Q: What does HISS give for GdPt<sub>2</sub>In(10-10) in P6<sub>3</sub>/mmc (3.9 Å thin film)?
A: The electronic density of states near the Fermi level (within about 0.2 eV) is 0.461 states/eV per atom and the largest local spin magnetic moment μ<sub>spin</sub> is 7.098 μ_B.

Task: estimate the optPBE-vdW result for Cu<sub>2</sub>PdZn<sub>3</sub> in P4/mmm.
Answer: electronic density of states near the Fermi level (within about 0.2 eV) 0.308 states/eV per atom

Task: estimate the rev-vdW-DF2 result for Sr<sub>2</sub>Pt<sub>2</sub>Al in Immm.
Answer: electronic density of states near the Fermi level (within about 0.2 eV) 0.449 states/eV per atom

Q: What does r2SCAN meta-GGA give for Nb<sub>6</sub>CN<sub>2</sub>(10-10) in P-31m (18.4 Å thin film)?
A: The electronic density of states near the Fermi level (within about 0.2 eV) is 0.533 states/eV per atom.